Computed values

When HgSeTe7Zn7 [Pm] is calculated with PET-OMat-S (machine-learned potential), the cell volume V is 474.7 Å³, the number of formula units Z is 1 and the volume per atom is 29.67 Å³.

We ran r2SCAN+U+rVV10 on NiO6SbSc2 [I212121] and found that its cell volume V (Z = 8) is 959.2 Å³ and its volume per atom is 11.99 Å³.

We ran DFT-r2SCAN on Ba2Pd4GaSb3 [P-4m2] and found that its cell volume V is 237.2 Å³ and its number of atoms in the cell is 10.

When Bi2P2TaTi3 [P3m1] is calculated with SCAN+rVV10, the cell volume V (8 atoms) is 148.2 Å³.

We ran DFT-r2SCAN on Ge4PrRh6 [P-6m2] and found that its cell volume V (11 atoms) is 172.2 Å³ and its volume per atom is 15.65 Å³.

When Pt9Ag2Au4 [P-1] is calculated with EAM (force field), the cell volume V is 234.3 Å³ and the number of atoms in the cell is 15.

We ran MACE-MPA-0 (machine-learned potential) on Ga2RhZn3 [Immm] and found that its cell volume V is 197.5 Å³, its number of atoms in the cell is 12 and its volume per atom is 16.46 Å³.

When STa9 [P4/mmm] is calculated with r2SCAN+rVV10, the cell volume V is 706.0 Å³ and the number of atoms in the cell is 40.

When AuBa2BrO2 [R-3m] is calculated with DFT-r2SCAN, the cell volume V (hexagonal axes) is 487.5 Å³ and the number of formula units Z is 3.

We ran DFT-r2SCAN on Sn6GeSi5 [P3m1] and found that its cell volume V is 328.6 Å³, its number of formula units Z is 1 and its volume per atom is 27.38 Å³.

We ran DFT (LDA) on BaBrHO [P3m1] and found that its cell volume V (Z = 1) is 79.89 Å³.

We ran DFT-PBEsol on MgO3Pd [R-3] and found that its cell volume V (hexagonal axes, Z = 6) is 314.1 Å³.

When rhombohedral Sb2Se3 is calculated with DFT (LDA), the cell volume V (hexagonal axes) is 378.8 Å³ and the number of atoms in the cell is 15.

When Sr2IrZn3Ge4 [P-4m2] is calculated with DFT-r2SCAN, the cell volume V (Z = 1) is 197.9 Å³.

We ran DFT-r2SCAN on thorianite (O2Th) and found that its cell volume V (12 atoms) is 175.8 Å³ and its volume per atom is 14.65 Å³.

When Ba2Cu2Se5Th [C2/m] is calculated with r2SCAN+D3(BJ)-ATM, the cell volume V (20 atoms) is 528.0 Å³.